Computed values

| crystal | space group | case | method | result |
|---|---|---|---|---|
| Zr4CN3 | P-3m1 | (11-20) surface, 8.0 Å film | LDA | workfunction 3.74 eV |
| monoclinic rhodium iodide RhI₃ | C2/m, no. 12 | - | r²SCAN + SOC | hole-band spin splitting 0.00 meV; VB spin-splitting coefficient α 0.00 eV Å; conduction-band spin splitting Δc 0.00 meV; conduction-band spin-splitting constant α 0.00 eV Å |